PBEsol+DMFT gives Cu$_3$BeS$_4$ (space group P$\bar{4}$3m) an electronic specific-heat coefficient γ of 8.728 mJ/(mol K²). PBEsol+DMFT gives V4W (space group R-3m) an electronic specific-heat coefficient γ of 21.995 mJ/(mol K²). PBEsol+DMFT gives MgNi3O4 (space group Pm-3n) an electronic specific-heat coefficient γ of 64.456 mJ/(mol K²). PBEsol+DMFT predicts that BiNiPd$_6$ (space group P4/mmm) (+1% uniaxial deformation along [001]) has an electronic specific-heat coefficient γ of 28.088 mJ/(mol K²). PBEsol+DMFT predicts that Ni$_4$YLaSi$_4$ (space group Cmmm) has an electronic specific-heat coefficient γ of 16.35 mJ/(mol K²). PBEsol+DMFT predicts that Ti$_5$Co$_4$Nb (space group P4/mmm) (P = 6 GPa) has an electronic specific-heat coefficient γ of 42.00 mJ/(mol K²). PBEsol+DMFT gives the (100) surface of HfNb2Si2 (space group P4/mbm) (3.4 Å film) an electronic specific-heat coefficient γ of 23.330 mJ/(mol K²). PBEsol+DMFT predicts that MAX-phase GaV$_2$C has an electronic specific-heat coefficient γ of 6.524 mJ/(mol K²). PBEsol+DMFT predicts that Co$_2$CaSi$_2$ (space group I4/mmm) has an electronic specific-heat coefficient γ of 5.485 mJ/(mol K²). PBEsol+DMFT predicts that MnFeCoNi (space group I-4m2) has an electronic specific-heat coefficient γ of 68.56 mJ/(mol K²). PBEsol+DMFT predicts that Mn5FeC2 (space group Pmn21) has an electronic specific-heat coefficient γ of 32.672 mJ/(mol K²). PBEsol+DMFT gives MnSrP (space group P4/nmm) (P = 4.5 GPa) an electronic specific-heat coefficient γ of 28.308 mJ/(mol K²).